Calculated properties

La-Pd-Au compound La₂PdAu (Pmc2₁) | r²SCAN | mean Bader basin volume (La): 23.9 Å³ | mean Bader basin volume (Pd): 28.3 Å³ | mean Bader basin volume (Au): 30.5 Å³
Li-Pb-Sn compound Li₂PbSn (F4̄3m) | PBEsol | volume: 23.6 Å³ per atom
Ca₃HfZr₂N₆ (calcium hafnium zirconium nitride) (C2/m), 300 K | r²SCAN | frequency below which heat is carried in 100 nm grains (50%): 170 cm-1 | frequency below which heat is carried in 100 nm grains (90%): 355 cm-1
BaMgAg2Nb2O8 (P-3) | r²SCAN (remark: doubtful: two programs disagree under PBEsol) | formation energy: -2.44 eV per atom
Ni5Sb (Cmmm) | HSE06 | lowest optical phonon at the zone centre (negative if imaginary): 138.5 cm⁻¹
C₆H₁₄N₄O₂ (C2/c) | r2SCAN+rVV10 shifted to the HSE06 gap | refractive index at 589 nm (nearly perpendicular to the bc plane): 1.56 | refractive index at 589 nm (along b): 1.67 | refractive index at 589 nm (at 5° from c): 1.69
MgLuPt2Al2 (P-3m1) | LDA | volume: 16.8 Å³ per atom
Ti-Ta-Ni-Pt compound TiTaNiPt (P4mm) | r²SCAN | volume: 15.0 Å³ per atom
HfCuGe (hafnium copper germanide) (I4/mmm) | r2SCAN+SOC (remark: The undoped crystal's own electrons and holes change the coefficient by 10 μV/K or more up to 10²¹ per cm³ at 300 K, up to 10²¹ at 600 K and up to 10²¹ at 900 K, and the second set's often at heavier doping and lower temperature too. Those values hang on the overlap, and on giving electrons and holes the same relaxation time. HSE06 gives these bands no gap) | undoped conductivity over relaxation time (a, 300 K): 420 ×10¹⁸ per Ω m s | undoped conductivity over relaxation time (a, 600 K): 420 ×10¹⁸ per Ω m s | undoped conductivity over relaxation time (a, 900 K): 420 ×10¹⁸ per Ω m s | undoped conductivity over relaxation time (c, 300 K): 300 ×10¹⁸ per Ω m s | undoped conductivity over relaxation time (c, 600 K): 300 ×10¹⁸ per Ω m s | undoped conductivity over relaxation time (c, 900 K): 300 ×10¹⁸ per Ω m s
Pb₂Ga₂S₅ (lead gallium sulfide) (Pna2₁) | r²SCAN | calculated band gap: 2.33 eV
Ba₄P₂O (P2₁/c), (102̄) face | r²SCAN | surface energy: 0.43 J/m²
Sc₃Ga₅O₁₂ (scandium gallium oxide) (Ia3̄d), missing Sc atom (V_Sc) | r2SCAN with HSE06 band edges | unpaired electrons (charge +3): 0.00 | unpaired electrons (charge +1): 0.00 | unpaired electrons (charge -1): 0.00 | unpaired electrons (charge -2): 1 | unpaired electrons (charge -3): 0.00